Computed values

Compound; Functional; Result
tetragonal Ga2AsP (001) [zincblende (100)]/tetragonal ZnGeP2 (100) interface, fit 4; r2SCAN+rVV10; minimum film–substrate interatomic distance 2.29 Å
tetragonal YSi2 (001)/tetragonal NbAs (001) interface; r2SCAN+rVV10; shortest distance across the interface 2.47 Å
hexagonal AuSn (10-11)/cubic InSb (100) interface; r2SCAN+rVV10; shortest distance across the interface 2.69 Å
trigonal SiTe2 (01-11)/rock-salt NaH (100) interface; r2SCAN+rVV10; "shortest distance across the interface 3.25 Å; interface dipole (ID) 0.202 eV"
C49 ZrSi2 (010)/cubic LiBr (100) interface; r2SCAN+rVV10; shortest distance across the interface 2.96 Å
cubic SrTl (110)/cubic TiNiSn (110) interface, fit 2; r2SCAN+rVV10; "shortest distance across the interface 2.79 Å; interface dipole (ID) -1.11 eV"
cubic Fe (100)/perovskite CaSnO3 (010) interface; r2SCAN+rVV10; "shortest distance across the interface 1.83 Å; interface dipole (ID) -0.593 eV"
SiC (100) [F-43m]/rock-salt KF (100) interface; r2SCAN+rVV10; shortest distance across the interface 3.80 Å
fcc Ag (100)/tetragonal NbP (001) interface, fit 2; r2SCAN+rVV10; shortest distance across the interface 2.67 Å
Fm-3m Al(100) on Fm-3m BaS(100); r2SCAN+rVV10; "shortest distance across the interface 2.46 Å; interface dipole (ID) 1.97 eV"
cubic Ir (111)/tetragonal NiF2 (101) interface; r2SCAN+rVV10; "shortest distance across the interface 2.16 Å; interface dipole (ID) -0.21 eV"
SiO2 (100) [P41212]/orthorhombic Al2TiO5 (010) interface; r2SCAN+rVV10; shortest distance across the interface 1.63 Å
Pmmn Ag3Sn(021) on P-3m1 SnS2(0001); r2SCAN+rVV10; "shortest distance across the interface 2.58 Å; interface dipole (ID) -0.85 eV"
tetragonal Ta5Ge3 (110)/cubic ZrO2 (110) interface; r2SCAN+rVV10; "shortest distance across the interface 1.99 Å; interface dipole (ID) 1.54 eV"
B2 YAg (100)/scheelite-type ZrGeO4 (001) interface; r2SCAN+rVV10; "shortest distance across the interface 2.32 Å; interface dipole (ID) -0.271 eV"
rhombohedral Ti8C5 (0001)/rhombohedral MoS2 (0001) interface; r2SCAN+rVV10; "shortest distance across the interface 2.43 Å; interface dipole (ID) -0.34 eV"
bcc K (111)/trigonal HfSe2 (0001) interface; r2SCAN+rVV10; "shortest distance across the interface 3.09 Å; interface dipole (ID) -2.77 eV"
Fm-3m TiN(100) on P-4m2 HgCdTe2(001) [zincblende (100)]; r2SCAN+rVV10; "shortest distance across the interface 3.00 Å; interface dipole (ID) -1.38 eV"
cubic LaPb3 (110)/cubic C (110) interface, fit 2; r2SCAN+rVV10; shortest distance across the interface 2.44 Å
tetragonal Ti5Te4 (100)/monoclinic MgWO4 (110) interface; r2SCAN+rVV10; "shortest distance across the interface 1.97 Å; interface dipole (ID) -0.212 eV"
Aem2 Ta3S2(010) on R-3m Sr3V2O8(01-12); r2SCAN+rVV10; "shortest distance across the interface 2.19 Å; interface dipole (ID) 1.29 eV"
P-62m Pd2Si(0001) on P-3m1 MgBr2(0001); r2SCAN+rVV10; "shortest distance across the interface 2.95 Å; interface dipole (ID) 1.06 eV"
monoclinic Ni3Sn4 (100)/α-CdP2 (100) interface; r2SCAN+rVV10; shortest distance across the interface 2.11 Å
trigonal Ta2C (01-11)/cubic SrTiO3 (110) interface; r2SCAN+rVV10; "shortest distance across the interface 2.04 Å; interface dipole (ID) 0.68 eV"
Fm-3m Co2MnGa(100) on Fm-3m CaSe(100); r2SCAN+rVV10; "shortest distance across the interface 2.53 Å; interface dipole (ID) 1.33 eV"
cubic VN (100)/cubic BaSnO3 (100) interface; r2SCAN+rVV10; "shortest distance across the interface 2.10 Å; interface dipole (ID) 0.179 eV"
hexagonal Mg (0001)/antifluorite Be2C (111) interface; r2SCAN+rVV10; "shortest distance across the interface 2.56 Å; interface dipole (ID) 0.689 eV"
orthorhombic NbB (001)/trigonal Mg4Ta2O9 (0001) interface; r2SCAN+rVV10; "shortest distance across the interface 2.20 Å; interface dipole (ID) 1.51 eV"
cubic GaP (100)/defect chalcopyrite ZnAl2Te4 (100) interface; r2SCAN+rVV10; shortest distance across the interface 2.28 Å
orthorhombic IrSi (010)/trigonal SiO2 (10-10) interface, fit 2; r2SCAN+rVV10; shortest distance across the interface 1.64 Å
C15 MgCu2 (111)/cubic PbS (111) interface; r2SCAN+rVV10; shortest distance across the interface 2.22 Å
cubic FeRh (100)/tetragonal CaO2 (001) interface; r2SCAN+rVV10; "shortest distance across the interface 1.84 Å; interface dipole (ID) -1.64 eV"